First-principles data

Q: What does r²SCAN+rVV10 give for Mg$_2$MnTe$_3$ (space group Cc, monoclinic)?
A: The heat capacity C$_v$ at 50 K is 59.4 J/(mol K), the heat capacity C$_v$ at 100 K is 100.8 J/(mol K), the heat capacity C$_v$ at 200 K is 132.6 J/(mol K), the heat capacity C$_v$ at 298 K is 141.6 J/(mol K), the heat capacity C$_v$ at 600 K is 147.6 J/(mol K) and the heat capacity C$_v$ at 1000 K is 148.8 J/(mol K).